{"formula": "monoclinic Ag2HgSnSeS3", "sg": "Cm, monoclinic", "xc": "r2SCAN+rVV10", "minimum site-exchange energy of two unlike atoms [eV]": 0.13}
{"formula": "tetragonal MnCo5Al4", "sg": "P4/mmm, tetragonal", "xc": "DFT-r2SCAN", "minimum site-exchange energy of two unlike atoms [eV]": 0.02}
{"formula": "rhombohedral Fe3GaB", "sg": "R-3m, rhombohedral", "case": "elements: metals", "xc": "DFT-r2SCAN", "remark": "another defect is cheaper", "minimum site-exchange energy of two unlike atoms [eV]": 1.95}
{"formula": "AlB2-type ScZn2", "case": "elements: metals", "xc": "DFT-r2SCAN", "minimum site-exchange energy of two unlike atoms [eV]": 2.31}
{"formula": "Sr3BiN", "sg": "Pm-3m", "xc": "DFT-r2SCAN", "minimum site-exchange energy of two unlike atoms [eV]": 7.18}
{"formula": "In2TeSe2", "sg": "I41md", "xc": "DFT-r2SCAN", "remark": "another defect is cheaper", "minimum site-exchange energy of two unlike atoms [eV]": 3.85}
{"formula": "WRu3", "sg": "P63/mmc", "xc": "DFT-r2SCAN", "minimum site-exchange energy of two unlike atoms [eV]": 0.25}
{"formula": "orthorhombic ThCoH2", "sg": "Cmcm, orthorhombic", "case": "elements: metals", "xc": "DFT-r2SCAN", "remark": "another defect is cheaper", "minimum site-exchange energy of two unlike atoms [eV]": 7.04}
{"formula": "SmMn6Ge6", "sg": "P6/mmm", "xc": "DFT-r2SCAN", "minimum site-exchange energy of two unlike atoms [eV]": 2.06}
{"formula": "rhombohedral Y3Si2", "sg": "R-3, rhombohedral", "case": "elements: metals", "xc": "DFT-r2SCAN", "remark": "another defect is cheaper", "minimum site-exchange energy of two unlike atoms [eV]": 4.23}